At the r2SCAN level, Sr2Pt4Ge3P [No. 115] shows a R at λ = 450 nm of 43 %, a R at λ = 550 nm of 53 %, a R at λ = 633 nm of 61 % and a R at λ = 650 nm of 62 %.
At the r2SCAN level, MgGaSn2 [No. 123] shows a R at λ = 450 nm of 82 %, a R at λ = 550 nm of 82 %, a R at λ = 633 nm of 85 % and a R at λ = 650 nm of 86 %.
At the r2SCAN level, Zr2Ni2Zn3 [C2/m] shows a R at λ = 450 nm of 51 %, a R at λ = 550 nm of 50 %, a R at λ = 633 nm of 55 % and a R at λ = 650 nm of 56 %.
According to r2SCAN, NiCu3 [No. 221] has a R at λ = 450 nm of 61 %, a R at λ = 550 nm of 64 %, a R at λ = 633 nm of 61 % and a R at λ = 650 nm of 61 %.
At the r2SCAN level, Zr6Pd5Au [No. 12] shows a R at λ = 450 nm of 39 %, a R at λ = 550 nm of 52 %, a R at λ = 633 nm of 61 % and a R at λ = 650 nm of 62 %.
According to r2SCAN, CaC2-type ytterbium dicarbide has a R at λ = 450 nm of 14 %, a R at λ = 550 nm of 29 %, a R at λ = 633 nm of 40 % and a R at λ = 650 nm of 42 %.
According to r2SCAN, ScZrMo4 [No. 216] has a R at λ = 450 nm of 61 %, a R at λ = 550 nm of 68 %, a R at λ = 633 nm of 65 % and a R at λ = 650 nm of 65 %.
At the r2SCAN level, Ca3Ge5 [No. 63] shows a R at λ = 450 nm of 57 %, a R at λ = 550 nm of 50 %, a R at λ = 633 nm of 48 % and a R at λ = 650 nm of 48 %.